Crystal, Symmetry, Functional, Average volume per atom [Å³ per atom]
cubic VRh2Zn, Fm-3m, DFT-r2SCAN, 13.4